Computed values

At the HSE06 level, Li at the Mg position in monoclinic MgN₂H₆Cl₂ (C2/m) (remark: The perfect crystal gains by a distortion that a defect or a carrier set off in another calculation, so it is probably unstable at 0 K, and these numbers are for the undistorted form) shows a transition level above valence band (0/-1) of 0.90 eV and a transition level below conduction band (0/-1) of 5.47 eV.
At the HSE06 level, F at the O position in inverse spinel Ga₂MgO₄ (Imma) (Wyckoff position 8h (0, 0.01, 0.24)) shows a transition level above valence band (+1/0) of 4.51 eV and a transition level below conduction band (+1/0) of 0.04 eV.
At the DD-RSH-CAM level, Mg on Ga's site in beta-Ga2O3 (C2/m) (site 4i at 0.34 0 0.19) (remark: further charges may be stable) shows a transition level above valence band (0/-1) of 2.20 eV and a transition level below conduction band (0/-1) of 3.53 eV. Experimentally, Ga2O3 (β, C2/m) has a defect level above the valence band of 1.05 eV (for Mg, acceptor, peak specific to Mg doping, approximate, PICTS).
According to DD-RSH-CAM, an O-site vacancy in cubic barium lanthanum oxide BaLa₂O₄ (Fd3̄m) (remark: further charges may be stable) has a transition level above valence band (+2/+1) of 3.63 eV, a transition level below conduction band (+2/+1) of 2.57 eV, a transition level above valence band (+1/0) of 4.98 eV and a transition level below conduction band (+1/0) of 1.22 eV.
At the HSE06 level, interstitial Cu in antifluorite Na2S (Fm-3m) (remark: further charges may be stable) shows a transition level above valence band (+2/+1) of 0.46 eV, a transition level below conduction band (+2/+1) of 3.07 eV, a transition level above valence band (+1/-1) of 3.26 eV and a transition level below conduction band (+1/-1) of 0.27 eV.
According to r2SCAN with HSE06 band edges, interstitial Ag in AgScS2 (P-3m1) has a transition level above valence band (+1/0) of 1.92 eV and a transition level below conduction band (+1/0) of 0.01 eV.
At the r2SCAN with HSE06 band edges level, N at the O position in monoclinic calcium zirconium oxide Ca₂Zr₃O₈ (C2/m) (site multiplicity 4, Wyckoff letter i, coordinates 0.1, 0, 0.41) shows a transition level above valence band (0/-1) of 2.08 eV and a transition level below conduction band (0/-1) of 3.32 eV.
According to r2SCAN with HSE06 band edges, Ba vacancy in Ba3(AsO4)2 (R-3m) (site 6c at 0 0 0.21) has a transition level above valence band (-1/-2) of 1.68 eV and a transition level below conduction band (-1/-2) of 4.60 eV.
According to r2SCAN with HSE06 band edges, F at the O position in monoclinic calcium aluminum tantalum oxide CaAlTaO₅ (C2/c) (Wyckoff 4e, x = 0, y = 0.07, z = 0.25) (remark: further charges may be stable) has a transition level above valence band (+1/0) of 4.72 eV and a transition level below conduction band (+1/0) of 0.82 eV.
At the r2SCAN with HSE06 band edges level, a Si-site vacancy in monoclinic CuBaSi₂P₃ (P2₁/m) (remark: further charges may be stable) shows a transition level above valence band (+2/0) of 0.30 eV and a transition level below conduction band (+2/0) of 0.84 eV.
At the r2SCAN with HSE06 band edges level, Cr at the Sn position in tetragonal rutile SnO₂ shows a transition level above valence band (+2/+1) of 0.16 eV, a transition level below conduction band (+2/+1) of 2.68 eV, a transition level above valence band (+1/0) of 1.16 eV, a transition level below conduction band (+1/0) of 1.68 eV, a transition level above valence band (0/-1) of 2.21 eV and a transition level below conduction band (0/-1) of 0.63 eV.
At the r2SCAN level, a defect pair of Zr at the Si position and Mg at the Si position in α-quartz SiO₂ (remark: Mg_Si–Zr_Si(0) has rearranged away from the named sites; the host may rearrange around Mg_Si–Zr_Si(0)) shows a transition level above valence band (0/-2) of 2.70 eV.